DFT results

hexagonal dilithium peroxide by strained cells' levels (r²SCAN, without spin-orbit coupling) → holes' deformation potential 1.3 eV
Y2Sc2Te3Se2S2 (space group P-1), temperature: 600, bands: hse06, carriers: holes, doping: 19 by strained cells' levels (r²SCAN, without spin-orbit coupling) → holes' deformation potential 6.5 eV
TiAuAl (space group F4̄3m, cubic), temperature: 300, bands: hse06, carriers: holes, doping: 19 by strained cells' levels (r²SCAN, without spin-orbit coupling) → holes' deformation potential 1.4 eV
Cd₅Te₄S (space group R3m, rhombohedral) by strained cells' levels (r²SCAN, without spin-orbit coupling) → holes' deformation potential 2.3 eV
TaI2Br2 (space group Immm) by strained cells' levels (r²SCAN, without spin-orbit coupling) → holes' deformation potential 1.2 eV